First-principles data

Q: What does r2SCAN give for monoclinic Ba$_{2}$Ga$_{3}$Rh$_{2}$ (space group C2/m)?
A: The mean Ba Bader volume is 27.5 Å3, the mean Rh Bader volume is 23.3 Å3 and the mean Ga Bader volume is 19.8 Å3.

Q: What does r²SCAN+rVV10 give for orthorhombic KScSe$_{5}$U (space group Cmcm)?
A: The mean K Bader volume is 21.1 Å3, the mean Sc Bader volume is 10.7 Å3, the mean U Bader volume is 19.7 Å3 and the mean Se Bader volume is 32.0 Å3.

Task: estimate the r2SCAN result for tetragonal Cr$_{2}$Ir$_{9}$Ni (space group P4/mmm).
Answer: mean Cr Bader volume 8.7 Å3, mean Ni Bader volume 9.6 Å3 and mean Ir Bader volume 15.2 Å3

Q: What does r²SCAN+rVV10 give for cubic Bi$_{12}$Pd$_{4}$Sr (space group Im$\bar{3}$)?
A: The mean Sr Bader volume is 22.1 Å3, the mean Pd Bader volume is 21.1 Å3 and the mean Bi Bader volume is 31.6 Å3.